{"formula": "Mg₂ZnN₂", "sg": "I4/mmm", "xc": "r²SCAN", "unit cell volume [Å³]": 118.7, "number of formula units Z": 2, "volume per atom [Å³]": 11.87}
{"formula": "CsAcTa2O7", "sg": "P4/mmm", "xc": "r²SCAN", "unit cell volume [Å³]": 176.7, "number of formula units Z": 1}
{"formula": "Ba2SrMgS4", "sg": "P2/m", "xc": "r²SCAN", "unit cell volume (Z = 1) [Å³]": 221.0, "volume per atom [Å³]": 27.63}
{"formula": "In₄BiSb₂Se", "sg": "I4̄2m", "xc": "PET-OMAD-S (machine-learned potential)", "unit cell volume (16 atoms) [Å³]": 554.8}
{"formula": "GeS₂", "sg": "P3̄m1", "xc": "r²SCAN", "unit cell volume (3 atoms) [Å³]": 62.88}
{"formula": "TlCdO₂Cl", "sg": "C2/m", "xc": "HSE06", "unit cell volume (Z = 4) [Å³]": 382.8}
{"formula": "Cr₂SiMoC₄", "sg": "P3m1", "xc": "HSE06", "remark": "doubtful", "unit cell volume (Z = 1) [Å³]": 92.88}
{"formula": "CuHg₃Se₄", "sg": "I4̄2m", "xc": "r2SCAN+rVV10", "unit cell volume (Z = 2) [Å³]": 420.2}